Simulation summary

Compound  Space group  Method  Remark  Result
CuPdSc2  P4/mmm  HSE06  -  unit-cell volume 70.79 Å³; number of formula units Z 1
PtSSe7Sn3  Cm  r²SCAN+rVV10  -  unit-cell volume (24 atoms) 593.7 Å³; volume per atom 24.74 Å³
MgO8Te2Zn  P2  PBE  -  unit-cell volume (12 atoms) 138.9 Å³
CuPS4  P-1  r²SCAN+D3(BJ)  -  conventional cell volume (Z = 2) 287.2 Å³
Mg4SnBi  C2/c  r²SCAN  -  unit cell volume (24 atoms) 621.8 Å³
ordered Ba0.25Sr0.75Ag  Pm  r²SCAN  -  volume of the unit cell (8 atoms) 261.9 Å³
Nb2O4Ti  P1  r²SCAN+U  -  cell volume 812.1 Å³; number of atoms in the cell 63
BCsN2Na2  I4/mmm  LDA  -  volume of the conventional unit cell 187.4 Å³; number of formula units Z 2
TaIr6Ga  Fm-3m  r²SCAN  -  unit cell volume (Z = 4) 465.0 Å³
Al2NP  Pmc2_1  r²SCAN  -  unit-cell volume 117.6 Å³; number of formula units Z 2
CaMn4Ge6  I-42m  PBEsol  -  volume of the unit cell 348.3 Å³; number of formula units Z 2
C9Mo2Ta3Zr6  C2/m  r²SCAN  -  cell volume V 519.2 Å³; number of atoms in the cell 40; volume per atom 12.98 Å³
LiNi2O4  Imma  r²SCAN  -  unit cell volume (Z = 4) 257.6 Å³
Ga2Mg2S3Te2  P-3m1  r²SCAN+rVV10  -  unit cell volume 215.1 Å³; number of atoms in the cell 9
Al6Cu2Ru  I4/mmm  vdW-DF-cx  -  cell volume V (Z = 2) 298.0 Å³
Na2LiCu3Ge6  R32  r²SCAN  -  cell volume V (hexagonal axes) 763.6 Å³; number of formula units Z 3
CrTi2  Cmcm  PBEsol  -  volume of the unit cell (12 atoms) 174.9 Å³
MgP2  Pna21  MACE-MPA-0 (machine-learned potential)  -  conventional cell volume (12 atoms) 275.3 Å³; volume per atom 22.94 Å³
GeSe4Sr2  P2_1/m  LDA  -  volume of the unit cell 372.1 Å³; number of formula units Z 2; volume per atom 26.58 Å³
B2 CoFe  -  OFR2  -  cell volume V 22.26 Å³; number of atoms in the cell 2
Fe11Si6Zr2  R-3m  r²SCAN  -  conventional cell volume (hexagonal axes) 726.2 Å³; number of atoms in the cell 57
Nb2PtLi3  Pmm2  r²SCAN  -  volume of the conventional unit cell (Z = 1) 96.43 Å³
ordered GaP0.4As0.6  R3m  PBE  -  unit cell volume (hexagonal axes) 676.8 Å³; number of atoms in the cell 30
ordered Ga0.875Al0.125Bi  F-43m  r²SCAN  -  unit-cell volume (64 atoms) 2056 Å³; volume per atom 32.12 Å³
STi3  R-3c  SevenNet-0 (machine-learned potential)  doubtful: it relaxed to a cell whose proportions differ from the given one's by over 8%  unit-cell volume (hexagonal axes, 24 atoms) 400.6 Å³
CoNiBe3  P2/m  r²SCAN  -  unit-cell volume 84.80 Å³; number of formula units Z 2
AsCuF14In2  P-1  HSE06+D3  -  cell volume (Z = 2) 515.5 Å³
SnCl2  Pmc21  r²SCAN+rVV10  -  cell volume V 170.0 Å³; number of formula units Z 2
AsS2  P-3m1  rev-vdW-DF2  -  unit cell volume (3 atoms) 60.47 Å³
cubic BTO  -  PBE  -  unit cell volume (Z = 1) 65.30 Å³; volume per atom 13.06 Å³
Bi3S4  R-3m  LDA  -  volume of the conventional unit cell (hexagonal axes, Z = 3) 518.0 Å³
Ba6P3S  P2_1/c  r²SCAN+rVV10  -  unit cell volume 750.4 Å³; number of atoms in the cell 20